DFT (PBEsol) gives tetragonal VInO4 (space group No. 113) a unit-cell volume (12 atoms) of 135.5 Å³.
r2SCAN+rVV10 gives AgAuIn3AsTe4 (space group C2) a unit-cell volume (40 atoms) of 1291 Å³.
r2SCAN+D3(BJ)-ATM predicts that zinc-blende BP (space group F-43m) has a unit-cell volume of 92.53 Å³ and a number of formula units Z of 4.
PET-OMAD-S (machine-learned potential) predicts that W3V (space group P4/mmm) has a unit-cell volume (4 atoms) of 60.17 Å³.
SevenNet-l3i5 (machine-learned potential) predicts that monoclinic PdReO4 (space group No. 14) has a unit-cell volume (Z = 2) of 139.3 Å³.
HSE06 hybrid DFT gives tetragonal TaZrSi (space group No. 129) a unit-cell volume of 108.2 Å³, a number of formula units Z of 2 and a volume per atom of 18.04 Å³.
optB88-vdW gives rhombohedral RhBaAs2 (space group No. 166) a unit-cell volume (hexagonal axes, Z = 3) of 276.7 Å³.
r2SCAN+rVV10 gives Tl4IBr3 (space group Cmmm) a unit-cell volume of 599.5 Å³, a number of formula units Z of 2 and a volume per atom of 37.47 Å³.
DFT (PBEsol) predicts that orthorhombic Ta2O5 (space group No. 65) has a unit-cell volume (14 atoms) of 192.8 Å³ and a volume per atom of 13.77 Å³.
PBE+U predicts that tetragonal FeSbO4 (space group No. 109) has a unit-cell volume (24 atoms) of 275.3 Å³ and a volume per atom of 11.47 Å³.
r2SCAN+rVV10 gives rhombohedral ScK2RbI6 (space group No. 146) a unit-cell volume (hexagonal axes) of 1362 Å³ and a number of atoms in the cell of 30.
HSEsol predicts that tetragonal ZnCdSi2As4 (space group No. 121) has a unit-cell volume of 355.0 Å³ and a number of formula units Z of 2.
HSE06 hybrid DFT gives tetragonal MgNaAs (space group No. 129) a unit-cell volume (Z = 2) of 137.8 Å³.
vdW-DF2 predicts that RbLi2As (space group R-3m) has a unit-cell volume (hexagonal axes) of 321.3 Å³, a number of formula units Z of 3 and a volume per atom of 26.78 Å³.
TM predicts that Sr3CaZr4O12 (space group P-42m) has a unit-cell volume of 275.7 Å³ and a number of formula units Z of 1.
r2SCAN+rVV10 predicts that tetragonal Cs2SbBr5 (space group No. 107) has a unit-cell volume (Z = 2) of 625.9 Å³.
PET-OMat-S (machine-learned potential) predicts that monoclinic Al2Co2Ge (space group No. 12) has a unit-cell volume of 136.0 Å³ and a number of atoms in the cell of 10.
r2SCAN meta-GGA gives orthorhombic Gd3NSe3 (space group No. 62) a unit-cell volume (28 atoms) of 669.5 Å³.
DFT (PBEsol) predicts that tetragonal Pt12NbZrSb2 (space group No. 139) has a unit-cell volume (32 atoms) of 514.5 Å³.
r2SCAN meta-GGA gives orthorhombic ordered Zr0.25Ti1.75N (space group No. 44) a unit-cell volume of 306.5 Å³ and a number of atoms in the cell of 24.
r2SCAN+rVV10 gives monoclinic Zn2HgTe3 (space group No. 9) a unit-cell volume of 724.3 Å³, a number of atoms in the cell of 24 and a volume per atom of 30.18 Å³.
vdW-DF2 gives tetragonal Mn2B (space group No. 140) a unit-cell volume (Z = 4) of 109.8 Å³ and a volume per atom of 9.146 Å³.
PBE+D3(BJ) predicts that β-V2O5 has a unit-cell volume of 162.9 Å³, a number of atoms in the cell of 14 and a volume per atom of 11.63 Å³.
r2SCAN meta-GGA predicts that trigonal Tl2Zr3B4 (space group No. 164) has a unit-cell volume (Z = 1) of 134.4 Å³ and a volume per atom of 14.93 Å³.